First-principles data

Q: What does DFT-r2SCAN give for monoclinic ZnRh8Cr2 (space group C2/m)?
A: The density of states at the Fermi energy is 0.94 per eV per atom.

Task: estimate the DFT-r2SCAN result for triclinic Au2Ag2Pd5 (space group P-1).
Answer: density of states at the Fermi energy 0.68 per eV per atom

Task: estimate the DFT-r2SCAN result for Ni3Ir2Ga3 (space group Cmmm).
Answer: density of states at the Fermi energy 0.49 per eV per atom

Q: What does DFT-r2SCAN give for tetragonal CoMnLaC2 (space group I-4m2)?
A: The density of states at the Fermi energy is 0.36 per eV per atom.

Q: What does DFT-r2SCAN give for monoclinic Sn6AuCu (space group C2/m)?
A: The density of states at the Fermi energy is 0.47 per eV per atom.

Q: What does DFT-r2SCAN give for Mg6PtBi2 (space group P-62m)?
A: The density of states at the Fermi energy is 0.45 per eV per atom.

Q: What does DFT-r2SCAN give for La2PtGa2 (space group C2/m)?
A: The density of states at the Fermi energy is 0.72 per eV per atom.

Task: estimate the DFT-r2SCAN result for orthorhombic Al6Mn6La (space group Imm2).
Answer: density of states at the Fermi energy 0.53 per eV per atom